Computed values

CaMnWO₆ (calcium manganese tungsten oxide) (P312, #149) | r²SCAN (remark: another spin order may be lower) | total magnetic moment: 3.00 μB/formula unit
Al₂Ge₂O₇ (C2/c, #15) | r²SCAN | total magnetic moment: 0.00 μB/formula unit
Fe3NiSi4 (R3) | r²SCAN | total magnetic moment: 2.12 μB/formula unit
cinnabar HgTe | rev-vdW-DF2 | total magnetic moment: 0.00 μB/formula unit